Simulation summary

With DFT (r2SCAN), we obtain for amorphous SiO₂/largely crystalline HfO₂ with a mixed oxide layer of 50% Po and 50% Ti (remark: a learned potential made the glass) an increase in total thickness (Δd) of 2.803 Å and an energy per cation with respect to the bulk crystalline oxide of 0.060 eV.